Al0.6875Ga0.3125P/Al0.5625Ga0.4375P on GaP(110) was studied in HSE06 + spin-orbit coupling, where its band offset CBM(Al0.5625Ga0.4375P) − CBM(Al0.6875Ga0.3125P) equals 0.0735 eV, its band offset VBM(Al0.6875Ga0.3125P) − VBM(Al0.5625Ga0.4375P) equals -0.0709 eV, its theoretical band gap E_g of Al0.6875Ga0.3125P equals 2.19 eV and its theoretical band gap E_g of Al0.5625Ga0.4375P equals 2.20 eV.

Within HSE06 + spin-orbit coupling, the Al0.1875In0.8125As/In0.3125Ga0.6875As0.875Sb0.125 heterojunction on InP(001) is found to have a band offset CBM(In0.3125Ga0.6875As0.875Sb0.125) − CBM(In0.8125Al0.1875As) of -0.028 eV, a band offset VBM(In0.8125Al0.1875As) − VBM(In0.3125Ga0.6875As0.875Sb0.125) of -0.199 eV, a theoretical band gap E_g of Al0.1875In0.8125As of 0.751 eV and a theoretical band gap E_g of In0.3125Ga0.6875As0.875Sb0.125 of 0.524 eV.

Within HSE06 + spin-orbit coupling, Al0.0625Ga0.9375As0.5625Sb0.4375/In0.75Al0.25As on InP(001) is found to have a band offset CBM(In0.75Al0.25As) − CBM(Al0.0625Ga0.9375As0.5625Sb0.4375) of -0.285 eV, a band offset VBM(Al0.0625Ga0.9375As0.5625Sb0.4375) − VBM(In0.75Al0.25As) of 0.399 eV, a theoretical band gap E_g of Al0.0625Ga0.9375As0.5625Sb0.4375 of 0.764 eV and a theoretical band gap E_g of In0.75Al0.25As of 0.878 eV.

LaScO3/LaGa0.75In0.25O3 on Sr0.5Pb0.5Hf0.25Sn0.75O3(001) was studied in a dielectric-dependent hybrid + spin-orbit coupling (remark: this method failed a lab check: barrier for electrons), where its band offset CBM(LaGa0.75In0.25O3) − CBM(LaScO3) equals -0.952 eV.

the β-Al0.25In0.5Ga1.25O3/β-Ga1.75In0.25O3 heterojunction on β-Al0.25In0.5Ga1.25O3(−201) was studied in a dielectric-dependent hybrid + spin-orbit coupling, where its band offset CBM(β-Ga1.75In0.25O3) − CBM(β-Al0.25In0.5Ga1.25O3) equals -0.136 eV, its theoretical band gap E_g of β-Al0.25In0.5Ga1.25O3 equals 4.55 eV and its theoretical band gap E_g of β-Ga1.75In0.25O3 equals 4.60 eV.

Within HSE06 + spin-orbit coupling, the InP0.9375As0.0625/Ga0.25In0.75As heterojunction on Ga0.25In0.75As(001) is found to have a band offset CBM(In0.75Ga0.25As) − CBM(InAs0.0625P0.9375) of -0.413 eV, a band offset VBM(InAs0.0625P0.9375) − VBM(In0.75Ga0.25As) of -0.330 eV, a theoretical band gap E_g of InP0.9375As0.0625 of 1.166 eV and a theoretical band gap E_g of Ga0.25In0.75As of 0.423 eV.

Within HSE06 + spin-orbit coupling, the Mg0.375Hg0.625Te/Cd0.4375Hg0.5625Te heterojunction on Mg0.375Hg0.625Te(001) is found to have a band offset CBM(Hg0.5625Cd0.4375Te) − CBM(Hg0.625Mg0.375Te) of -0.275 eV, a band offset VBM(Hg0.625Mg0.375Te) − VBM(Hg0.5625Cd0.4375Te) of -0.196 eV, a theoretical band gap E_g of Mg0.375Hg0.625Te of 0.784 eV and a theoretical band gap E_g of Cd0.4375Hg0.5625Te of 0.312 eV.

Within a dielectric-dependent hybrid + spin-orbit coupling, the Y0.5La0.5ScO3/SrSn0.5Zr0.5O3 heterojunction on SrSn0.5Zr0.5O3(001) (remark: this method failed a lab check: barrier for electrons) is found to have a band offset CBM(SrZr0.5Sn0.5O3) − CBM(La0.5Y0.5ScO3) of -0.152 eV.

Within HSE06 + spin-orbit coupling, ZnO/Mg0.25Cd0.0625Zn0.6875O on ZnO(0001) is found to have a band offset CBM(Mg0.25Cd0.0625Zn0.6875O) − CBM(ZnO) of 0.166 eV, a theoretical band gap E_g of ZnO of 2.472 eV and a theoretical band gap E_g of Mg0.25Cd0.0625Zn0.6875O of 2.873 eV.

Within a dielectric-dependent hybrid + spin-orbit coupling, the β-AlGaO3/β-Ga1.75In0.25O3 heterojunction on β-Ga2O3(001) is found to have a band offset CBM(β-Ga1.75In0.25O3) − CBM(β-AlGaO3) of -1.065 eV, a theoretical band gap E_g of β-AlGaO3 of 6.044 eV and a theoretical band gap E_g of β-Ga1.75In0.25O3 of 4.863 eV.

In0.1875Ga0.8125As0.3125P0.6875/Al0.625Ga0.375As0.25P0.75 on GaAs(001) was studied in HSE06 + spin-orbit coupling, where its band offset CBM(Al0.625Ga0.375As0.25P0.75) − CBM(In0.1875Ga0.8125As0.3125P0.6875) equals -0.252 eV, its band offset VBM(In0.1875Ga0.8125As0.3125P0.6875) − VBM(Al0.625Ga0.375As0.25P0.75) equals 0.325 eV, its theoretical band gap E_g of In0.1875Ga0.8125As0.3125P0.6875 equals 1.743 eV and its theoretical band gap E_g of Al0.625Ga0.375As0.25P0.75 equals 1.816 eV.

Within HSE06 + spin-orbit coupling, the Hg0.5Zn0.25Mg0.25Se/Mg0.6875Zn0.3125Se heterojunction on InP(110) is found to have a band offset CBM(Zn0.3125Mg0.6875Se) − CBM(Hg0.5Zn0.25Mg0.25Se) of 1.138 eV, a band offset VBM(Hg0.5Zn0.25Mg0.25Se) − VBM(Zn0.3125Mg0.6875Se) of 0.732 eV, a theoretical band gap E_g of Hg0.5Zn0.25Mg0.25Se of 1.097 eV and a theoretical band gap E_g of Mg0.6875Zn0.3125Se of 2.967 eV.